First-principles data

- Ba3W2O9 (space group R-3m), electrons: HSE06 + SOC Seebeck coefficient at 600 K (doping 1e+18 per cm³) -614 μV/K, Seebeck coefficient at 600 K (doping 1e+19 per cm³) -417 μV/K, Seebeck coefficient at 600 K (doping 1e+20 per cm³) -228 μV/K, Seebeck coefficient at 600 K (doping 1e+21 per cm³) -89 μV/K